HSE06+D3(BJ) gives C4H3F2N (No. 61) (at 3 GPa) a computed lowest direct bandgap of 4.491 eV.

evGW0@r2SCAN gives MgHgO2 (No. 166) a computed lowest direct bandgap of 3.837 eV.

GW (G₀W₀@HSE06) predicts that RhAsS (No. 31) has a computed lowest direct bandgap of 1.956 eV and a median of the optical transition energies of 4.218 eV.

HSE gives K3Tl2AuO2Te (No. 115) a computed lowest direct bandgap of 1.454 eV.

HSE gives Cd4Hg2SeTe5 (Cm) (at 1 GPa) a computed lowest direct bandgap of 0.903 eV.

GW (G₀W₀@r2SCAN) gives InAl2P2As (No. 119) a computed lowest direct bandgap of 2.560 eV.

HSE predicts that InGaP2O8 (No. 5) has a computed lowest direct bandgap of 5.722 eV.

GW (G₀W₀@r2SCAN) predicts that HgGa4P4Se (No. 160) (on the lattice of HgGa4As4Se) (remark: doubtful: the k-mesh, or the interpolation on it, may be too coarse) has a computed lowest direct bandgap of 1.023 eV.